{"compound": "rhombohedral Cd5SSe2Te2", "space_group": "R3m, #160", "method": "hybrid DFT (HSE06)", "unit cell volume (hexagonal axes) [Å³]": 731.3, "number of formula units Z": 3}
{"compound": "orthorhombic SSc3Zn", "space_group": "Cmcm, #63", "method": "DFT (PBEsol)", "volume of the conventional unit cell (Z = 4) [Å³]": 387.4}
{"compound": "Sc8Se", "space_group": "P-62m", "method": "PET-MAD-S 1.6 (machine-learned potential)", "unit-cell volume [Å³]": 209.6, "number of atoms in the cell": 9, "volume per atom [Å³]": 23.28}
{"compound": "cubic ordered Hg0.5Cd0.5Te", "space_group": "F-43m, #216", "method": "DFT (PBE)", "unit cell volume (64 atoms) [Å³]": 2323}
{"compound": "monoclinic Co7Ni3", "space_group": "C2/m, #12", "method": "DFT (PBEsol)", "unit-cell volume [Å³]": 207.9, "number of formula units Z": 2, "volume per atom [Å³]": 10.40}
{"compound": "tetragonal AlCuSe2", "space_group": "P4_2/m, #84", "method": "PET-OMAD-S (machine-learned potential)", "unit cell volume [Å³]": 196.6, "number of formula units Z": 2, "volume per atom [Å³]": 24.58}
{"compound": "monoclinic ordered InP0.5As0.25Sb0.25", "space_group": "C2, #5", "method": "PET-OMat-S (machine-learned potential)", "volume of the conventional unit cell [Å³]": 947.3, "number of atoms in the cell": 32}
{"compound": "monoclinic ordered Cd0.5Zn0.5Te0.25Se0.75", "space_group": "C2, #5", "method": "r2SCAN+rVV10", "unit cell volume (16 atoms) [Å³]": 425.8, "volume per atom [Å³]": 26.61}
{"compound": "tetragonal Au9Mn2Pd", "space_group": "P4/mmm, #123", "method": "DFT (r2SCAN)", "volume of the unit cell [Å³]": 203.9, "number of formula units Z": 1}
{"compound": "monoclinic ordered Sn2Ge0.5Si0.5C", "space_group": "Pm, #6", "method": "PET-MAD-S 1.6 (machine-learned potential)", "unit cell volume (8 atoms) [Å³]": 178.8}
{"compound": "triclinic F2Mn", "space_group": "P-1, #2", "method": "r2SCAN+U", "cell volume V (Z = 6) [Å³]": 239.0}
{"compound": "monoclinic LiSc4Zn5", "space_group": "C2/m, #12", "method": "DFT (r2SCAN)", "conventional cell volume (Z = 2) [Å³]": 357.4}